vdW-DF2 gives Si₂STe₃ (space group #8) a conventional cell volume of 447.1 Å³ and a number of formula units Z of 2.

DFT-PBEsol predicts that Mg8N4H3F (space group R-3m) has a unit cell volume (hexagonal axes, 48 atoms) of 531.6 Å³.